According to optB88-vdW, AgCuIn$_{2}$Te$_{4}$ (space group I$\bar{4}$) (remark: doubtful: it includes the strain energy of another functional's geometry) has an energy of mixing from CuInTe2 and AgInTe2 in the I-42d structure of 2.972 meV/atom.